Calculated properties

At the DFT (PBEsol) level, triclinic Mg2Cd2Zn2SeS5 (No. 1) shows a one-third of the trace of the high-frequency dielectric tensor of 5.573 and a zero-frequency electronic refractive index (directional average) of 2.361.

According to EV93, rhombohedral CaAl2B2O7 (No. 155) (under 2 GPa pressure) has a one-third of the trace of the high-frequency dielectric tensor of 2.430, a zero-frequency electronic refractive index (directional average) of 1.559 and a linear birefringence (e-ray index minus o-ray index) of -0.077.

At the DFT (PBEsol) level, half-Heusler TiIrAs (remark: doubtful) shows a one-third of the trace of the high-frequency dielectric tensor of 18.95 and a zero-frequency electronic refractive index (directional average) of 4.353.

At the r2SCAN meta-GGA level, orthorhombic ordered Ba0.25Sr0.75O2 (No. 71) shows a one-third of the trace of the high-frequency dielectric tensor of 3.175 and a zero-frequency electronic refractive index (directional average) of 1.782.

At the r2SCAN meta-GGA level, orthorhombic BaPb3Se4 (No. 65) (remark: doubtful) shows a one-third of the trace of the high-frequency dielectric tensor of 11.54 and a zero-frequency electronic refractive index (directional average) of 3.397.

At the DFT (PBEsol) level, SrZnCdF6 (P312) shows a one-third of the trace of the high-frequency dielectric tensor of 2.350, a zero-frequency electronic refractive index (directional average) of 1.533 and a linear birefringence (e-ray index minus o-ray index) of -0.045.

According to DFT (PBEsol), trigonal zinc titanium nitride (No. 156) has a one-third of the trace of the high-frequency dielectric tensor of 12.26 and a zero-frequency electronic refractive index (directional average) of 3.501.

At the r2SCAN+D3(BJ) level, SiC3N4 (Pm) shows a one-third of the trace of the high-frequency dielectric tensor of 5.346 and a zero-frequency electronic refractive index (directional average) of 2.312.